Computed values

Q: What does r2SCAN+D3(BJ)-ATM give for a Va(Sb)^{×} center (next to 2 Al and 2 In) in In3AlSb4 (Amm2) (32-atom cell)?
A: The total spin moment per cell is 1 μ_B and the largest on-site spin moment is 0.143 μ_B.

Q: What does DFT-HSE06 give for a Va(Rb)^{×} center (7-fold site) in glaserite-type Rb3LuP2O8 (42-atom cell)?
A: The total spin moment per cell is 1 μ_B.

Task: estimate the DFT (LDA) result for an As(i)^{×} center in K3NaCu2As2 (Pm) (32-atom cell) (remark: doubtful: the moment doesn't fit the electron count, so bands are partly filled on this k-mesh).
Answer: total spin moment per cell 0.501 μ_B and largest on-site spin moment 0.171 μ_B

Task: estimate the DFT-r2SCAN result for a Va(Pd)^{×} center in CmPd3 (Pm-3m) (32-atom cell).
Answer: total spin moment per cell 0.000 μ_B and largest on-site spin moment 6.763 μ_B

Q: What does DFT-PBEsol give for a N(O) center (site 2 of 2) in a sheet of Co2TeO3Cl2 (1 in 12)?
A: The total spin moment per cell is 23 μ_B and the largest on-site spin moment is 2.421 μ_B.

Q: What does DFT-PBEsol give for a P(Se) center (site 1 of 4) in 4M-YSeF (6.25% P) (remark: doubtful)?
A: The total spin moment per cell is 0.333 μ_B and the largest on-site spin moment is 0.154 μ_B.

Task: estimate the TASK result for a Cd(Ga) center (site 2 of 3) in AgInGa4Te8 (C2) (25% Cd) (remark: doubtful).
Answer: total spin moment per cell 0.490 μ_B and largest on-site spin moment 0.079 μ_B

Q: What does DFT-r2SCAN give for a neutral Ni vacancy (site 2 of 3) in TiNi7 (P-6m2) (24-atom cell) (remark: doubtful)?
A: The total spin moment per cell is 6.952 μ_B.

Task: estimate the DFT-PBEsol result for a Va(Ni)^{×} center (site 2 of 2) in LiNiF3 (R-3) (40-atom cell) (remark: doubtful).
Answer: total spin moment per cell 0.128 μ_B and largest on-site spin moment 1.626 μ_B

Task: estimate the r2SCAN+D3(BJ) result for a Ga(Ti) center in CsNaTiO3 (Cmcm) (1 in 8).
Answer: total spin moment per cell 1 μ_B and largest on-site spin moment 0.767 μ_B

Q: What does DFT-r2SCAN give for a Ge(W) center in scheelite-type BaWO4 (I41/a) (12.5% Ge)?
A: The total spin moment per cell is 2 μ_B and the largest on-site spin moment is 0.416 μ_B.

Q: What does r2SCAN+rVV10 give for a Ge(Al) center in K3AlO3 (C2/m) (1 in 4)?
A: The total spin moment per cell is 1 μ_B and the largest on-site spin moment is 0.129 μ_B.